First-principles data

FePbSbBr₇ (P-1, No. 2) was studied in r2SCAN+rVV10 (remark: the magnetic order is undecided), where its net magnetic moment equals 4.0 μB per formula unit.
Within LAK, ilmenite-type manganese metagermanate (R-3, No. 148) is found to have a net magnetic moment of 0.00 μB per formula unit.
Within r2SCAN, Mn₆ScGe₄Sb₂ (P6/mmm, No. 191) is found to have a net magnetic moment of 0.00 μB per formula unit.
Within MS2, L12 Pt₃Lu (Pm-3m, No. 221) is found to have a net magnetic moment of 0.00 μB per formula unit.
Fe₈CN (Fm-3m, No. 225) was studied in HSE06 (remark: another spin order may be lower), where its net magnetic moment equals 23.26 μB per formula unit.
CsRb2AuBr4 (I4/mmm) was studied in r2SCAN+rVV10, where its net magnetic moment equals 0.00 μB per formula unit.
Ir₂Ca₂Ge (C2/m, No. 12) was studied in r2SCAN, where its net magnetic moment equals 0.00 μB per formula unit.
BiSb (R-3m) was studied in r2SCAN+rVV10, where its net magnetic moment equals 0.00 μB per formula unit.
Mn₂Ca₄O₇ (Cmce, No. 64) was studied in r2SCAN, where its net magnetic moment equals 0.00 μB per formula unit.
Within SOGGA, NpAsS (P4/nmm, No. 129) (remark: another spin order may be lower) is found to have a net magnetic moment of 3.59 μB per formula unit.
Co₂Bi₄O₉ (P1, No. 1) was studied in r2SCAN, where its net magnetic moment equals 0.00 μB per formula unit.
Within HSE06, InCdF₃ (Pnma, No. 62) is found to have a net magnetic moment of 0.00 μB per formula unit.
VBiCs₂O₄ (C2, No. 5) was studied in PBE+U (remark: another spin order may be lower), where its net magnetic moment equals 2.0 μB per formula unit.
Sn₂La₃Ba (P4/nmm, No. 129) was studied in PBE, where its net magnetic moment equals 0.30 μB per formula unit.
Within r2SCAN, Fe2PdAl2B2 (Cmmm) (remark: other calculations of this phase find no net moment) is found to have a net magnetic moment of 2.83 μB per formula unit.
Within r2SCAN, Pt14ZnGe (R3m) is found to have a net magnetic moment of 0.00 μB per formula unit.
PbCdAs₈ (P-1, No. 2) was studied in r2SCAN+rVV10, where its net magnetic moment equals 0.00 μB per formula unit.
Within r2SCAN, Ni₂MgY (Fm-3m, No. 225) is found to have a net magnetic moment of 0.00 μB per formula unit.
Within r2SCAN+rVV10, rock-salt GeS (Fm-3m) is found to have a net magnetic moment of 0.00 μB per formula unit.
Within r2SCAN, Sr₅Si₂P₆ (Pbam, No. 55) is found to have a net magnetic moment of 0.00 μB per formula unit.
Within r2SCAN, Sc₂SiTe (Cmcm, No. 63) is found to have a net magnetic moment of 0.00 μB per formula unit.
LaVO₄ (lanthanum vanadate) (I4₁/a, No. 88) was studied in r2SCAN+rVV10, where its net magnetic moment equals 0.00 μB per formula unit.
HfVPb3S10 (P3m1) was studied in HSE06+D3(BJ) (remark: another spin order may be lower), where its net magnetic moment equals 1.00 μB per formula unit.
Cu₃YGe₂ (P6/mmm, No. 191) was studied in r2SCAN, where its net magnetic moment equals 0.00 μB per formula unit.
Ni₃AsF₁₂ (Im-3m, No. 229) was studied in r2SCAN (remark: another spin order may be lower), where its net magnetic moment equals 4.98 μB per formula unit.
Within PBEsol, CoLa₂N₃ (Immm, No. 71) is found to have a net magnetic moment of 1.90 μB per formula unit.
Within r2SCAN+rVV10, In₂TeSe (P-6m2, No. 187) is found to have a net magnetic moment of 0.00 μB per formula unit.
VAlFe₂O₆ (R3, No. 146) was studied in HSE06, where its net magnetic moment equals 8.0 μB per formula unit.
Within r2SCAN, La₃O₆B (Amm2, No. 38) is found to have a net magnetic moment of 0.00 μB per formula unit.
Within r2SCAN, Al₃Cu₇Ca₂ (P2/m, No. 10) is found to have a net magnetic moment of 0.00 μB per formula unit.
Within HSE06, chalcopyrite SnBeAs₂ is found to have a net magnetic moment of 0.00 μB per formula unit.
Within r2SCAN+rVV10, baddeleyite-type NbON (P21/c) is found to have a net magnetic moment of 0.00 μB per formula unit.